Calculated properties

With r2SCAN with the gap of HSE06, with independent particles, we obtain for Fe2TiO5 (Cmc2_1) a film's extinction coefficient k at 193 nm of 1.29, a film's refractive index n at 193 nm of 2.25 and a thickness for an optical density of 3 at 193 nm of 81 nm.

Calculations on Ba6Sr2Ni (Fm-3m) with r2SCAN, with independent particles yield a film's extinction coefficient k at 193 nm of 0.84 and a film's refractive index n at 193 nm of 0.57.

With r2SCAN, with independent particles, we obtain for Rh7Ag2In8 (I4/mmm) a film's extinction coefficient k at 193 nm of 1.83, a film's refractive index n at 193 nm of 2.21 and a thickness for an optical density of 3 at 193 nm of 57 nm.